Calculated properties

Calculations on rhombohedral CdAl₄P₄Se in R3m, #160 (at T = 300 K) with r2SCAN yield a median phonon mean free path for heat conduction of 45 nm, a κ-weighted median phonon speed of 3.1 km/s and a median τ of heat-carrying phonons of 15 ps.

Calculations on tetragonal BaB₂C₂ in I4/mcm, #140 (at T = 600 K) with r2SCAN yield a median phonon mean free path for heat conduction of 12 nm, a κ-weighted median phonon speed of 6.5 km/s and a median τ of heat-carrying phonons of 1.5 ps.

Calculations on monoclinic Ca₂LaNbO₆ in Pc, #7 (at T = 300 K) with r2SCAN yield a median phonon mean free path for heat conduction of 16 nm, a κ-weighted median phonon speed of 3.2 km/s and a median τ of heat-carrying phonons of 4.6 ps.

Calculations on BaZn2Si2O7 in Cmcm (at 300 K) with r2SCAN yield a median phonon mean free path for heat conduction of 25 nm, a κ-weighted median phonon speed of 2.3 km/s and a median τ of heat-carrying phonons of 10 ps.

With r2SCAN+U, we obtain for VO2 in C2/c (at 600 K) a median phonon mean free path for heat conduction of 16 nm, a κ-weighted median phonon speed of 3.5 km/s and a median τ of heat-carrying phonons of 4.2 ps.

Calculations on triclinic IrSi₃As₂ in P1, #1 (at T = 300 K) with r2SCAN yield a median phonon mean free path for heat conduction of 150 nm, a κ-weighted median phonon speed of 3.0 km/s and a median τ of heat-carrying phonons of 44 ps.

Calculations on orthorhombic Ni₄Nb₂O₉ in Pbcn, #60 (at T = 600 K) with r2SCAN+U yield a median phonon mean free path for heat conduction of 16 nm, a κ-weighted median phonon speed of 3.3 km/s and a median τ of heat-carrying phonons of 4.7 ps.

Calculations on orthorhombic MgZnSe₂ in Pna2₁, #33 (at T = 300 K) with r2SCAN+rVV10 yield a median phonon mean free path for heat conduction of 130 nm, a κ-weighted median phonon speed of 2.1 km/s and a median τ of heat-carrying phonons of 64 ps.

Calculations on cubic Mg₃BiN in Pm3̄m, #221 (at T = 300 K) with r2SCAN yield a median phonon mean free path for heat conduction of 31 nm, a κ-weighted median phonon speed of 2.8 km/s and a median τ of heat-carrying phonons of 13 ps.

With r2SCAN+U, we obtain for orthorhombic ErCoO₃ in Pnma, #62 (at T = 300 K) a median phonon mean free path for heat conduction of 81 nm, a κ-weighted median phonon speed of 3.1 km/s and a median τ of heat-carrying phonons of 22 ps.

With r2SCAN, we obtain for Nb2B3 in Cmcm (at 600 K) a median phonon mean free path for heat conduction of 65 nm, a κ-weighted median phonon speed of 4.3 km/s and a median τ of heat-carrying phonons of 14 ps.

Calculations on orthorhombic BaB₂S₆ in Cmce, #64 (at T = 300 K) with r2SCAN yield a median phonon mean free path for heat conduction of 13 nm, a κ-weighted median phonon speed of 1.9 km/s and a median τ of heat-carrying phonons of 4.9 ps.

Calculations on orthorhombic Y₃GaO₆ in Cmc2₁, #36 (at T = 300 K) with r2SCAN yield a median phonon mean free path for heat conduction of 51 nm, a κ-weighted median phonon speed of 3.3 km/s and a median τ of heat-carrying phonons of 11 ps.

With r2SCAN+rVV10, we obtain for CaAl2Te4 in P4/nbm (at 600 K) a median phonon mean free path for heat conduction of 8.5 nm, a κ-weighted median phonon speed of 1.9 km/s and a median τ of heat-carrying phonons of 4.2 ps.

Calculations on monoclinic CaPO₃ in P2₁/c, #14 (at T = 600 K) with r2SCAN yield a median phonon mean free path for heat conduction of 11 nm, a κ-weighted median phonon speed of 2.8 km/s and a median τ of heat-carrying phonons of 3.5 ps.

With r2SCAN, we obtain for B20-type MnGe (at T = 300 K) a median phonon mean free path for heat conduction of 30 nm, a κ-weighted median phonon speed of 2.5 km/s and a median τ of heat-carrying phonons of 8.6 ps.